First-principles data

| Formula | Space group | System | Method | Sn IS vs. CaSnO3 or SnO2 [mm/s] | Sn quadrupole splitting [mm/s] | Electric field gradient (EFG) V_zz at tin nuclei [×10²¹ V/m²] | Asymmetry parameter η of the Sn EFG tensor |
|---|---|---|---|---|---|---|---|
| SnInTi4N2 | P-6m2 | Mössbauer hyperfine parameters of 119Sn | r2SCAN meta-GGA | 1.96 | 2.18 | -26.2 | 0.00 |